Simulation summary

S8Zr5(0001) surface (R-3m, No. 166), terminated by half a layer of Zr, with 3 S beneath; DFT-r2SCAN; surface energy: 0.5 J m-2
Cd31GeS8Se24(010) surface (Cm, No. 8); DFT-r2SCAN; surface energy: 0.3 J m-2
AgAuIn(110) surface (I4mm, No. 107), 10.1 Å thick; DFT-PBEsol; surface energy: 0.6 J m-2
Ag2O7P2Pd(20-1) surface (C2/c, No. 15), terminated by half a layer of PdO2, with O beneath; DFT-r2SCAN; surface energy: 0.5 J m-2
ThNi2Si2 (I4/mmm), (001) surface, ending in half a plane of Th over Si; DFT-r2SCAN; surface energy: 2.0 J m-2
Co2Fe11Pd3(111) surface (Pm-3m, No. 221); DFT-r2SCAN; surface energy: 2.4 J m-2
Al2Ti3(107) surface (I4/mmm, No. 139); DFT-r2SCAN; surface energy: 2.0 J m-2
Ca4Mg5Sc (P4/mmm), (110) surface, 10.7 Å film; DFT-r2SCAN; surface energy: 0.7 J m-2
CdSSeZn(11-20) surface (R3m, No. 160), CdSSeZn-terminated, with CdSSeZn beneath; DFT-r2SCAN; surface energy: 0.3 J m-2
AuSc2(013) surface (Pnma, No. 62); DFT-r2SCAN; surface energy: 1.6 J m-2
CoPd5S2Zn(001) surface (I-4m2, No. 119); DFT-r2SCAN; surface energy: 0.9 J m-2
In12O19Sr(10-13) surface (P63/mmc, No. 194); r²SCAN+rVV10 (remark: perhaps lowered by a distortion); surface energy: 1.6 J m-2
Be2O3Zn(116) surface (I-4m2, No. 119); DFT-r2SCAN; surface energy: 1.2 J m-2
Ti2Mo (I4/mmm), (001) surface, 14.1 Å film; DFT (LDA) (remark: doubtful: it includes the strain energy of another functional's geometry); surface energy: 1.7 J m-2
AlLi2Pt(110) surface (F-43m, No. 216), 6.4 Å thick; DFT-r2SCAN; surface energy: 1.1 J m-2
DyNaNiO6W(100) surface (P21, No. 4), O-terminated, with O, O and Dy beneath; r²SCAN+U; surface energy: 1.3 J m-2
CaCd2P2(10-12) surface (P-3m1, No. 164); DFT-r2SCAN; surface energy: 0.7 J m-2
Ag5Pb2O6 (P-31m), (21-30) surface; DFT-r2SCAN; surface energy: 0.7 J m-2
KVO2(TeO4)·H2O(010) surface (P21/c, No. 14); DFT-r2SCAN; surface energy: 0.3 J m-2
Al2MnMo2Ru3(110) surface (Pn-3m, No. 224); DFT-r2SCAN; surface energy: 2.3 J m-2
CrMgPd6(112) surface (P4/mmm, No. 123), CrMgPd6-terminated, with CrMgPd6 beneath; DFT-r2SCAN; surface energy: 1.5 J m-2
KSn4Te5 (C2/m), (001) surface; r²SCAN+rVV10; surface energy: 0.3 J m-2
AsLu2Te(10-11) surface (P63/mmc, No. 194); r²SCAN+rVV10; surface energy: 1.2 J m-2
CaCuSb (P63/mmc), (10-13) surface; r²SCAN+rVV10; surface energy: 1.0 J m-2